DFT-HSE06 gives luzonite Ga3AlAs4 (P-43m) a calculated smallest direct gap of 1.74 eV and a calculated band gap in the presence of spin-orbit coupling of 1.63 eV. As measured, Ga0.75Al0.25As (alloy, F-43m) has a band gap of 1.81 eV (film, 300 K, direct, reflectivity). DFT-HSE06 gives C$_{22}$H$_{30}$MgO$_{10}$ (P-1, triclinic) a calculated smallest direct gap of 4.47 eV and a calculated band gap in the presence of spin-orbit coupling of 4.47 eV.